PET-OMat-S (machine-learned potential) gives tetragonal Fe2 Ni5 W1 (space group I4/mmm, no. 139) a cell volume V of 185.8 Å³ and a number of atoms in the cell of 16.
SevenNet-l3i5 (machine-learned potential) gives orthorhombic Ge1 O4 Si1 (space group Cmmm, no. 65) a cell volume V of 105.4 Å³ and a number of formula units Z of 2.
HSE06+D3 predicts that rhombohedral S3 Sn1 Zn1 (space group R-3, no. 148) has a cell volume V (hexagonal axes, 30 atoms) of 648.1 Å³.
r2SCAN gives trigonal Al1 I3 La2 (space group P-3m1, no. 164) a cell volume V of 466.8 Å³ and a number of atoms in the cell of 12.
r2SCAN predicts that triclinic Ba5 F21 Mo4 O9 Ta1 (space group P1, no. 1) has a cell volume V of 585.2 Å³, a number of atoms in the cell of 40 and a volume per atom of 14.63 Å³.
SevenNet-l3i5 (machine-learned potential) predicts that monoclinic Al2 In2 N3 Sb1 (space group Cm, no. 8) has a cell volume V (Z = 2) of 285.2 Å³.
r²SCAN+SOC predicts that orthorhombic Ag2 Ge1 S1 Te2 (space group Cmc21, no. 36) has a cell volume V (24 atoms) of 671.4 Å³.
r2SCAN predicts that hexagonal Dy1 Pt1 Sn1 (space group P-62m, no. 189) has a cell volume V (Z = 3) of 193.7 Å³ and a volume per atom of 21.52 Å³.
r2SCAN gives M'-type GdTaO4 a cell volume V of 151.6 Å³ and a number of formula units Z of 2.
r2SCAN gives Mg13Al2O16 (space group R-3m) a cell volume V (hexagonal axes) of 872.3 Å³, a number of formula units Z of 3 and a volume per atom of 9.380 Å³.
PBEsol gives hexagonal Ag2 Ba1 Ga3 (space group P6/mmm, no. 191) a cell volume V of 124.6 Å³ and a number of formula units Z of 1.
r2SCAN predicts that trigonal B1 Ga2 In1 Sb4 (space group P3m1, no. 156) has a cell volume V (Z = 1) of 220.8 Å³.